[r2SCAN] Y₂NiPt₃Al₂ [P3m1]: ρ × λ (worst axis) = 19.9 ×10⁻¹⁶ Ω m²
[r2SCAN+rVV10] (O2)RhF6 [P-1]: rigidity modulus = 8.6 GPa, Young's modulus of elasticity = 21.8 GPa, Poisson's ratio = 0.27, ρ = 3.45 g/cm3, B = 15.1 GPa
[r2SCAN+rVV10 with HSE06 band edges] ZnWO₄(111) (P2/c)/CdSe(101̄0) (P6₃mc): valence-band offset (ZnWO₄ minus CdSe) = -2.27 eV, conduction-band offset (ZnWO₄ minus CdSe) = 0.625 eV
[r2SCAN] ScAuSb₂ [Cm]: interband part of Im ε(ω) at a photon energy of 0.5 eV = 60, interband part of Im ε(ω) at a photon energy of 0.75 eV = 43, interband part of Im ε(ω) at a photon energy of 1 eV = 33, interband part of Im ε(ω) at a photon energy of 1.25 eV = 30, interband part of Im ε(ω) at a photon energy of 1.5 eV = 27, interband part of Im ε(ω) at a photon energy of 2 eV = 20
[HSE06] ZrCoNiAl [F4̄3m]: computed spin-resolved band gap (one channel) = 1.56 eV
[r2SCAN shifted to the HSE06 gap] SrNi₄P₆ [C2/c]: static refractive index n(0) = 4.84, high-frequency relative permittivity = 23.4, real refractive index (589 nm) = 5.03, long-wavelength birefringence = 0.168, Δn(589 nm) = 0.862, photon energy at which the direct absorption coefficient reaches 1 μm⁻¹ = 0.70 eV
[r2SCAN] BaLaGaO₄ [P2₁2₁2₁], 600 K: lattice contribution to the thermal conductivity parallel to a = 1.3 W m-1 K-1, phonon thermal conductivity along b = 1.3 W m-1 K-1, κph ∥ c = 1.4 W m-1 K-1
[r2SCAN] ScZn₁₂ [I4/mmm]: interband part of Im ε(ω) at a photon energy of 0.5 eV = 62, interband part of Im ε(ω) at a photon energy of 0.75 eV = 57, interband part of Im ε(ω) at a photon energy of 1 eV = 48, interband part of Im ε(ω) at a photon energy of 1.25 eV = 30, interband part of Im ε(ω) at a photon energy of 1.5 eV = 28, interband part of Im ε(ω) at a photon energy of 2 eV = 33
[PBEsol] (001)-oriented Pt₄In surface [Imma], 20.8 Å thick film: density of electronic states g(E) within roughly 0.2 eV on either side of the Fermi level = 0.763 states/eV per atom
[r2SCAN] Fe₅Si [Cmmm]: Fe 3d PDOS at EF (states/eV/Fe atom) = 0.53, Si 3p PDOS at EF (states/eV/Si atom) = 0.23
[r2SCAN+rVV10 shifted to the HSE06 gap] CePtCl₆ [C2/m]: static refractive index n(0) = 2.16, high-frequency relative permittivity = 4.67, real refractive index (589 nm) = 2.54, long-wavelength birefringence = 0.369, Δn(589 nm) = 0.807, photon energy at which the direct absorption coefficient reaches 1 μm⁻¹ = 2.05 eV
[WC] (101̄0)-oriented discandium carbide surface [P3̄m1], 14.2 Å thick film (remark: doubtful: it includes the strain energy of another functional's geometry): surface energy = 1.64 J/m2
[r2SCAN] Y₃MgAu₄ [R3̄m]: N(EF) including spin-orbit coupling = 0.48 per eV per atom
[r2SCAN] Rb₃LiCu₂F₉ [P3̄m1]: effective mass of electrons = 18.00 m0
[r2SCAN] Mg3Rh2IrSn3 [P-62m]: Rh 4d PDOS at EF (states/eV/Rh atom) = 0.61, Ir 5d PDOS at EF (states/eV/Ir atom) = 0.68, Sn 5s PDOS at EF (states/eV/Sn atom) = 0.068, Sn 5p PDOS at EF (states/eV/Sn atom) = 0.39
[r2SCAN] Mo₃Cr₅ [Cmmm]: Fermi-level density of states = 0.20 per eV per atom
[r2SCAN shifted to the HSE06 gap] LaRuSbO6 [P312]: real part of the refractive index at 589 nm with the electric field perpendicular to c = 2.37, nc(589 nm) = 2.08
[r2SCAN] Mn4GaC2As [P-6m2], spins ferromagnetic (remark: doubtful): average volume per atom = 11.5 Å3/atom
[r2SCAN] Ag₃Zr₃S₈ [R3̄m]: spectral reflectance R(λ) at 450 nm = 36 %, spectral reflectance R(λ) at 550 nm = 32 %, spectral reflectance R(λ) at 633 nm = 29 %, spectral reflectance R(λ) at 650 nm = 29 %
[r2SCAN+rVV10] PtTe₂(0001) (P3̄m1)/IrO₂(101) (P4₂/mnm) stack: work per unit area to separate the interface into two free surfaces = 0.875 J/m2, shortest nearest-neighbour distance across the interface = 2.19 angstrom, contact potential difference V_CPD = -0.883 eV
[Boltzmann equation in the hybrid HSE06] Ni3(AsO4)2 [Cmce]: proportion of lattice thermal conductivity due to interband phonon tunnelling at room temperature (Boltzmann transport, HSE06) = 3.48 %, phonon ⟨Γ/ω⟩ at room temperature (HSE06, BTE) = 1.42 %
[r2SCAN+rVV10] melt-quenched amorphous Hf₀.₅La₀.₃₉Zr₀.₁₁O₁.₄₇₅N₀.₂₂ (remark: a learned potential made the glass; this method failed its lab check; its conductivities tend to be low): κAF at room temperature = 0.762 W m-1 K-1, thermal diffusivity κ/(ρc) at room temperature = 0.331 mm²/s
[r2SCAN] LaPtSbO6 [P312], at 300 K: lattice contribution to the thermal conductivity parallel to a = 10 W m-1 K-1, phonon thermal conductivity along b = 10 W m-1 K-1, κph ∥ c = 6.2 W m-1 K-1
[r2SCAN] NbOCl2 [Immm], no spin: ρ = 3.28 g/cm3, cohesive energy (E_coh) = 5.04 eV per atom